Cs3LaSc2S6 (space group Cm)
functional: DFT-PBEsol
cell volume: 649.6 Å³
number of formula units Z: 2
volume per atom: 27.07 Å³

AgZn4 (space group P21/m)
functional: DFT-r2SCAN
volume of the conventional unit cell (10 atoms): 146.4 Å³

Sc4CBiSb (space group No. 63)
functional: DFT-r2SCAN
volume of the conventional unit cell: 599.2 Å³
number of atoms in the cell: 28

Cu2HgBrCl2I (space group No. 1)
functional: DFT-r2SCAN
cell volume V (Z = 1): 192.2 Å³
volume per atom: 27.46 Å³

Na3SbSe3 (space group No. 198)
functional: DFT-r2SCAN
unit cell volume: 731.6 Å³
number of atoms in the cell: 28

NbWCl8 (space group No. 5)
functional: DFT (LDA)
unit cell volume (Z = 2): 412.5 Å³

Ni2SiO4 (space group Fd-3m)
functional: DFT-PBE
cell volume: 535.4 Å³
number of atoms in the cell: 56
volume per atom: 9.560 Å³

PbTe (lead telluride) (space group No. 194)
functional: r2SCAN+rVV10
unit-cell volume: 412.2 Å³
number of formula units Z: 6